Computed values

* Ag-Cu-Ni-Pb compound Ag₃Cu₂NiPb₂ (Amm2, orthorhombic): GGA-PBE unit-cell volume 300.8 Å³, number of formula units Z 2
* Au5Ni (P4/mmm): EAM (force field) unit cell volume 96.08 Å³, number of formula units Z 1
* MgBe₂Sb₂ (magnesium beryllium antimonide) (P3̄m1, trigonal): r²SCAN unit cell volume (Z = 1) 101.3 Å³
* CdZn₃Ga₄Sb₄Te₄ (Pm, monoclinic): r2SCAN+rVV10 volume of the unit cell 464.5 Å³, number of atoms in the cell 16
* K4ZnBiAs (R3m): PET-OMAD-S (machine-learned potential) conventional cell volume (hexagonal axes, 21 atoms) 829.0 Å³, volume per atom 39.48 Å³
* ZnPbSe₂ (zinc lead selenide) (P4/mmm, tetragonal): MACE-MPA-0 (machine-learned potential) volume of the conventional unit cell (Z = 1) 100.2 Å³
* PbCdSn2Se4 (P2/m): DFT-LDA unit cell volume 201.0 Å³, number of formula units Z 1
* CoFe₂O₂F₄ (P2₁, monoclinic): r2SCAN+U unit cell volume (18 atoms) 202.9 Å³, volume per atom 11.27 Å³
* ZnHgSe₂ (zinc mercury selenide) (P4̄m2, tetragonal): GGA-PBEsol conventional cell volume (8 atoms) 204.4 Å³
* CsHgBrI₂ (P2₁/m, monoclinic): r²SCAN cell volume V 470.6 Å³, number of atoms in the cell 10
* Hg₂SSe (I4̄2d, tetragonal): r²SCAN volume of the conventional unit cell 443.8 Å³, number of atoms in the cell 16, volume per atom 27.73 Å³
* RbKFe₂O₄ (rubidium potassium iron oxide) (F4̄3m, cubic): r²SCAN conventional cell volume 595.2 Å³, number of atoms in the cell 32